Simulation summary

formula & symmetry & case & functional & remark & result \\
\hline
VPt7 & Fm-3m & at 2 GPa & optPBE-vdW & - & theoretical band gap E$_{g}$ 0.0 eV \\
tetragonal Ta$_{3}$ZrW$_{2}$ & #123 & at the lattice parameters of Ta$_{3}$NbW$_{2}$ & PET-OMat-S (machine-learned potential) & - & lowest zone-center optical phonon frequency (negative if imaginary) 63.06 1/cm \\
monoclinic RbNpGeO$_{5}$ & #15 & - & r2SCAN & - & formation enthalpy -2.5 eV/atom \\
cubic Ni$_{3}$Sb$_{4}$O$_{6}$F$_{6}$ & #217 & interchange of one Ni atom and one Sb atom, charge: 0 & r2SCAN+U & - & formation energy of a pair of neighbouring anti-site defects 2.94 eV \\
cubic FeRh(110)/ferroelectric orthorhombic HfO$_{2}$(110) interface & - & - & r2SCAN+rVV10 & this method failed a lab check: work of separation & work of separation 1.90 J/m2 \\
cubic hafnium disulphide & #227 & p-type carriers & HSE06 + SOC & - & maximum PF/τ at room temperature with a Seebeck coefficient of at least 100 μV/K in magnitude 7.4 ×10¹⁰ W/(m K² s) \\
tetragonal Pd$_{3}$As(100) surface & #82 & terminated by Pd over As & r2SCAN & - & isotropic part of the surface stress tensor (positive for tension) 1.5 N/m \\
tetragonal Cd$_{2}$Hg$_{5}$Te$_{7}$ & #119 & neutral Cd vacancy, simulation box of 28 atoms & PBEsol & doubtful & total magnetization of the cell 0.350 Bohr magnetons; maximum local spin moment 0.051 Bohr magnetons \\
tetragonal CuMgMnPtSe$_{4}$ & #115 & - & r2SCAN+rVV10 & - & net magnetic moment μ 0.0 μB per atom \\
rhombohedral InGaSSe & #160 & (0001) plane strained biaxially by -3%, remaining dimensions unchanged & LDA (VWN) & - & theoretical E$_{g}$ (direct) 0.909 eV \\
CaLaPt & Cmcm & - & r2SCAN+rVV10 & - & cell volume per atom 31 Å^3/atom \\
triclinic SrGe$_{2}$O$_{5}$ & #2 & - & GW (G0W0@r2SCAN) & - & theoretical band gap E$_{g}$ 5.2 eV \\
Y6Ir5Cu & Immm & - & r2SCAN & - & density of electronic states at ε$_{F}$ 0.42 per eV per atom \\
Rb4Ce3PrS8 & R-3m, #166 & - & r2SCAN+rVV10 & - & Bader volume averaged over Rb sites 28.2 Å3; Bader volume averaged over Ce sites 20.8 Å3; Bader volume averaged over Pr sites 20.2 Å3; Bader volume averaged over S sites 34.8 Å3 \\
GdAl & Cmcm & (001) surface, ending in half a plane of Al over Gd2Al & r2SCAN & - & γ$_{surf}$ 1.2 J/m2 \\
monoclinic KHoP$_{4}$O$_{12}$ & #15 & - & r2SCAN & - & cell volume per atom 13 Å^3/atom \\
tetragonal strontium diazenide & #139 & - & HSE06 & - & conduction-band effective mass 0.43 m₀ \\
triclinic C$_{10}$H$_{16}$CdN$_{2}$O$_{4}$S$_{4}$ & #2 & - & r2SCAN+rVV10 & - & theoretical direct-gap volume deformation potential a$_{V}$ 0.85 eV; bulk modulus under hydrostatic loading 14.2 GPa \\
wurtz-kesterite Ag$_{2}$CdSnS$_{4}$ & - & - & HSE06 & - & optical dielectric constant 5.89; n 2.43; optical birefringence 0.044; R (below E$_{g}$) 0.173; electronic polarizability volume 28.7 Å³ per formula unit \\
monoclinic MgAs$_{2}$ & #14 & - & r2SCAN+rVV10 & - & second-order elastic constant C$_{11}$ 69.0 GPa; second-order elastic constant C$_{12}$ 35.5 GPa; second-order elastic constant C$_{13}$ 33.8 GPa; second-order elastic constant C$_{22}$ 65.1 GPa; second-order elastic constant C$_{23}$ 19.2 GPa; second-order elastic constant C$_{33}$ 79.6 GPa \\
Si–Si$_{1-x}$Ge$_{x}$ (x = 0.9375) heterointerface, strained to Si (001) & - & - & HSE06 + SOC & - & conduction band discontinuity ΔE$_{c}$ (positive if higher in the second layer) 0.359 eV; valence band discontinuity ΔE$_{v}$ (positive if higher in the first layer) -0.983 eV; theoretical band gap of the first layer 1.12 eV; theoretical band gap of the second layer 0.498 eV \\
tetragonal SrRuO$_{4}$ & #141 & 99Ru Mössbauer parameters & r2SCAN & - & ruthenium isomer shift referenced to metallic ruthenium 0.46 mm/s; Ru quadrupole coupling constant -0.43 mm/s; main component V$_{zz}$ of the EFG tensor at Ru -5.54 ×10²¹ V/m²; η$_{Q}$(Ru) 0.00 \\
orthorhombic BaCaMgBi$_{2}$ & #36 & - & r2SCAN+rVV10 & - & phonon cut-off frequency ν$_{max}$ 264 1/cm; zone-center wavenumber ν$_{LO}$ of the highest longitudinal mode 249 1/cm; DOS-weighted average phonon frequency ω$_{av}$ 115 1/cm; Debye temperature θ$_{D}$ from the average phonon frequency 221 K; widest gap in the phonon density of states 14 1/cm; zero-point energy 21.4 meV/atom \\
P6/mmm NbB2(11-20) on Cmcm La3TaO7(110) & - & - & r2SCAN+rVV10 & - & shortest interfacial contact distance 1.84 Å; interface dipole 2.05 eV \\
Ru2IrNi & Pmm2 & - & r2SCAN & - & formation enthalpy 0.1 eV/atom \\
monoclinic Hf$_{3}$TiP$_{4}$ & #13 & - & MACE-MPA-0 (machine-learned potential) & - & Debye temperature Θ$_{D}$ from the average sound velocity 385.8 K \\
Sr2RhAl & R3m & - & PET-OMat-S (machine-learned potential) & - & Voigt–Reuss–Hill shear modulus 13.29 GPa; Young's modulus E in the Hill approximation 34.90 GPa; elastic tensor component C$_{11}$ 64.68 GPa; elastic tensor component C$_{12}$ 35.44 GPa; elastic tensor component C$_{13}$ 11.72 GPa; elastic tensor component C$_{33}$ 45.96 GPa \\
amorphous ZrO$_{2}$-La$_{2}$O$_{3}$-BaO-GeO$_{2}$ (molar ratio 49.4:23.5:18.5:8.6) & - & - & r2SCAN & a learned potential made the glass & zero-frequency dielectric constant 19.4 \\
monoclinic CaSn$_{5}$Se$_{6}$ & #12 & - & r2SCAN+rVV10 & - & conduction-band effective mass 0.18 m₀ \\
BaHf2O5 & C2/m & Hf vacancy, site 4i at 0.29 0 0.13, in the growth that favours it most & r2SCAN with HSE06 band edges & - & energy of defect formation with the Fermi level at the gap centre -0.44 eV \\
cubic TaAlAg$_{4}$ & #216 & - & mBEEF & - & cell volume per atom 17 Å^3/atom \\
cubic MgHg$_{3}$Te$_{4}$ & #215 & temperature: 300, mass of: Hg, mass: 65.4 & Boltzmann equation in r2SCAN, with Hg's mass set to 65.4 & - & Tr(κ$_{ph}$)/3 at room temperature from the phonon Boltzmann equation at the r2SCAN level, with one atomic species assigned a different mass 1.10 W/m-K; lattice thermal conductivity along the most conductive direction at room temperature (BTE, r2SCAN, atomic mass of one element changed) 1.10 W/m-K; lattice thermal conductivity along the least conductive direction at room temperature (BTE, r2SCAN, one element's atomic mass modified) 1.10 W/m-K; κ$_{L}$,max/κ$_{L}$,min at room temperature (r²SCAN, BTE, mass of one element modified) 1.00; direction-averaged κ$_{L}$ at room temperature without isotope scattering (r2SCAN phonon BTE, modified atomic mass for one element) 1.11 W/m-K; mean relative phonon linewidth at room temperature (BTE, r2SCAN, one element's mass changed) 5.52 % \\